{"formula": "Sr11Ca", "sg": "P4/mmm", "xc": "r2SCAN", "net magnetization [μ_B/atom]": 0.2}